| Compound | Space group | Method | Result |
|---|---|---|---|
| Al2 As1 Rh5 | Pbam | DFT-r2SCAN | Rh 4d PDOS per atom integrated over occupied states 8.4; barycentre of the filled part of the Rh 4d band referenced to the Fermi energy -2.86 eV; Al 3p PDOS per atom integrated over occupied states 2.0; barycentre of the filled part of the Al 3p band referenced to the Fermi energy -4.17 eV; As 4s PDOS per atom integrated over occupied states 1.5; barycentre of the filled part of the As 4s band referenced to the Fermi energy -12.90 eV |
| Ni1 O6 Pu1 Sr2 | P21/c | r2SCAN+U | Ni 3d PDOS per atom integrated over occupied states 8.2; occupied Ni 3d band center relative to the valence band maximum -3.15 eV; Pu 6d PDOS per atom integrated over occupied states 1.7; occupied Pu 6d band center relative to the valence band maximum -3.89 eV; Pu 5f PDOS per atom integrated over occupied states 4.7; occupied Pu 5f band center relative to the valence band maximum -2.25 eV |
| Ba1 Cs1 I8 Mn2 | P-3 | r2SCAN+U+rVV10 | I 5p PDOS per atom integrated over occupied states 5.5; barycentre of the filled part of the I 5p band referenced to the Fermi energy -1.39 eV |
| Ag3AsSe4 | Pmn21 | r2SCAN+rVV10 | Ag 4d PDOS per atom integrated over occupied states 9.8; occupied Ag 4d band center relative to the valence band maximum -3.74 eV; As 4s PDOS per atom integrated over occupied states 1.5; occupied As 4s band center relative to the valence band maximum -12.76 eV; As 4p PDOS per atom integrated over occupied states 2.9; Se 4p PDOS per atom integrated over occupied states 4.6 |
| Yb2(CN2)3 | R-3c | DFT-r2SCAN | N 2p PDOS per atom integrated over occupied states 3.9; occupied N 2p band center relative to the valence band maximum -3.29 eV |
| Al3 Hf1 Pt4 | R-3m | DFT-r2SCAN | Hf 5d PDOS per atom integrated over occupied states 2.9; barycentre of the filled part of the Hf 5d band referenced to the Fermi energy -3.11 eV; Pt 5d PDOS per atom integrated over occupied states 9.0; barycentre of the filled part of the Pt 5d band referenced to the Fermi energy -4.48 eV; Al 3p PDOS per atom integrated over occupied states 2.3; barycentre of the filled part of the Al 3p band referenced to the Fermi energy -4.95 eV |
| C5H13KN2O9P2 | P-1 | r2SCAN+rVV10 | K 3p PDOS per atom integrated over occupied states 6.0; occupied K 3p band center relative to the valence band maximum -10.87 eV; C 2p PDOS per atom integrated over occupied states 2.8; occupied C 2p band center relative to the valence band maximum -5.28 eV; P 3p PDOS per atom integrated over occupied states 1.4; occupied P 3p band center relative to the valence band maximum -5.46 eV |
| YAlGeO5 | C2/c | DFT-r2SCAN | Ge 4p PDOS per atom integrated over occupied states 1.0; occupied Ge 4p band center relative to the valence band maximum -4.79 eV; O 2p PDOS per atom integrated over occupied states 5.0; occupied O 2p band center relative to the valence band maximum -2.88 eV |
| C11H7O3Re | P-1 | r2SCAN+rVV10 | Re 5d PDOS per atom integrated over occupied states 5.7; occupied Re 5d band center relative to the valence band maximum -2.17 eV; H 1s PDOS per atom integrated over occupied states 0.6; occupied H 1s band center relative to the valence band maximum -5.83 eV; C 2p PDOS per atom integrated over occupied states 2.6; occupied C 2p band center relative to the valence band maximum -4.74 eV |
| Ni8 Pt1 V2 | C2/m | DFT-r2SCAN | V 3d PDOS per atom integrated over occupied states 3.9; barycentre of the filled part of the V 3d band referenced to the Fermi energy -2.58 eV; Ni 3d PDOS per atom integrated over occupied states 8.8; barycentre of the filled part of the Ni 3d band referenced to the Fermi energy -2.16 eV; Pt 5d PDOS per atom integrated over occupied states 8.9; barycentre of the filled part of the Pt 5d band referenced to the Fermi energy -4.65 eV |
| Ag1 Cu2 F8 Tl1 | I422 | r2SCAN+U | Cu 3d PDOS per atom integrated over occupied states 9.1; occupied Cu 3d band center relative to the valence band maximum -4.07 eV; F 2p PDOS per atom integrated over occupied states 5.7; occupied F 2p band center relative to the valence band maximum -4.16 eV |
| Y4Ir2Cu | R-3m | DFT-r2SCAN | Y 4d PDOS per atom integrated over occupied states 2.1; barycentre of the filled part of the Y 4d band referenced to the Fermi energy -2.33 eV; Ir 5d PDOS per atom integrated over occupied states 8.1; barycentre of the filled part of the Ir 5d band referenced to the Fermi energy -2.67 eV; Cu 3d PDOS per atom integrated over occupied states 9.7; barycentre of the filled part of the Cu 3d band referenced to the Fermi energy -3.24 eV |
| Ac1 Pu2 Rb3 S6 | C2/m | r2SCAN+rVV10 | Rb 4p PDOS per atom integrated over occupied states 6.0; occupied Rb 4p band center relative to the valence band maximum -11.40 eV; Ac 6d PDOS per atom integrated over occupied states 1.7; Ac 5f PDOS per atom integrated over occupied states 0.4; occupied Ac 5f band center relative to the valence band maximum -2.54 eV; Pu 6d PDOS per atom integrated over occupied states 2.0 |
| Al3 Ba2 Ir2 | C2/m | DFT-r2SCAN | Ba 5p PDOS per atom integrated over occupied states 5.9; barycentre of the filled part of the Ba 5p band referenced to the Fermi energy -13.83 eV; Ir 5d PDOS per atom integrated over occupied states 8.4; barycentre of the filled part of the Ir 5d band referenced to the Fermi energy -2.57 eV; Al 3p PDOS per atom integrated over occupied states 2.4; barycentre of the filled part of the Al 3p band referenced to the Fermi energy -3.08 eV |
| Cu1 F6 U1 | P-1 | r2SCAN+U | F 2p PDOS per atom integrated over occupied states 5.5; occupied F 2p band center relative to the valence band maximum -5.27 eV |
| K2 O6 Sr2 Te1 | C2/m | DFT-r2SCAN | O 2p PDOS per atom integrated over occupied states 5.2; occupied O 2p band center relative to the valence band maximum -1.50 eV |
| Sb1 Ti1 Zr1 | Pnma | DFT-r2SCAN | Sb 5p PDOS per atom integrated over occupied states 3.7; barycentre of the filled part of the Sb 5p band referenced to the Fermi energy -3.87 eV |
| (H3O)Cl·5H2O | Pbcm | r2SCAN+rVV10 | O 2p PDOS per atom integrated over occupied states 5.0; occupied O 2p band center relative to the valence band maximum -3.49 eV; H 1s PDOS per atom integrated over occupied states 0.4; occupied H 1s band center relative to the valence band maximum -6.43 eV; Cl 3p PDOS per atom integrated over occupied states 5.6; occupied Cl 3p band center relative to the valence band maximum -0.30 eV |
| Na2 S6 Sr3 Th1 | C2/m | r2SCAN+rVV10 | Th 6d PDOS per atom integrated over occupied states 2.3; Th 5f PDOS per atom integrated over occupied states 0.6; occupied Th 5f band center relative to the valence band maximum -0.67 eV; S 3p PDOS per atom integrated over occupied states 5.2; occupied S 3p band center relative to the valence band maximum -1.02 eV |
| C15H14BrNO2 | P-1 | r2SCAN+rVV10 | C 2p PDOS per atom integrated over occupied states 2.8; occupied C 2p band center relative to the valence band maximum -5.20 eV; H 1s PDOS per atom integrated over occupied states 0.7; occupied H 1s band center relative to the valence band maximum -6.04 eV; O 2p PDOS per atom integrated over occupied states 4.4; occupied O 2p band center relative to the valence band maximum -4.17 eV |
| Cu2 Rh1 Sn4 | R-3m | DFT-r2SCAN | Sn 5p PDOS per atom integrated over occupied states 2.6; barycentre of the filled part of the Sn 5p band referenced to the Fermi energy -3.51 eV |
| Ca1 Sn6 Y1 | P4/mmm | DFT-r2SCAN | Y 4d PDOS per atom integrated over occupied states 2.2; barycentre of the filled part of the Y 4d band referenced to the Fermi energy -2.90 eV; Sn 5s PDOS per atom integrated over occupied states 1.6; barycentre of the filled part of the Sn 5s band referenced to the Fermi energy -7.10 eV; Sn 5p PDOS per atom integrated over occupied states 2.6; barycentre of the filled part of the Sn 5p band referenced to the Fermi energy -3.16 eV |
| In1 Mg1 Y1 Zn1 | F-43m | DFT-r2SCAN | In 5p PDOS per atom integrated over occupied states 3.0; barycentre of the filled part of the In 5p band referenced to the Fermi energy -2.68 eV |
| Cu1 V1 | P21/m | DFT-r2SCAN | V 3d PDOS per atom integrated over occupied states 4.0; barycentre of the filled part of the V 3d band referenced to the Fermi energy -1.87 eV; Cu 3d PDOS per atom integrated over occupied states 9.7; barycentre of the filled part of the Cu 3d band referenced to the Fermi energy -3.58 eV |